DFT results

monoclinic BaCoN3 (C2/m), temperature: 300 K; DFT (r2SCAN); wavenumber below which vibrational modes carry 50% of the heat current 32 cm⁻¹; wavenumber below which vibrational modes carry 90% of the heat current 86 cm⁻¹
monoclinic AlTa2Nb4 (C2/m); DFT (r2SCAN); volume 17.7 Å³/atom
tetragonal Pd2AuZn3 (P4/mmm); DFT (LDA); volume 13.8 Å³/atom
rhombohedral Sn4HgSeTe4 (R3m); r2SCAN+rVV10; formation energy -0.26 eV atom⁻¹
B2 WMo; DFT-PBEsol; computed band gap 0.00 eV
Ba2CuHgO4 (P4/mmm); DFT (r2SCAN); Ba-projected ⟨ω_ph⟩ 109 cm⁻¹; Cu-projected ⟨ω_ph⟩ 220 cm⁻¹; Hg-projected ⟨ω_ph⟩ 83 cm⁻¹; O-projected ⟨ω_ph⟩ 340 cm⁻¹
monoclinic KCoPO4·H2O (Pc); r2SCAN+U; Bader volume averaged over K sites 19.7 Å^3; Bader volume averaged over Co sites 9.4 Å^3; Bader volume averaged over H sites 1.7 Å^3; Bader volume averaged over P sites 2.8 Å^3; Bader volume averaged over O sites 15.0 Å^3
Hf3Ge2 (P4/mbm), Ta substituting for Hf (6-fold site), 1 in 18; PET-OMat-S (machine-learned potential); substitution energy 0.62 eV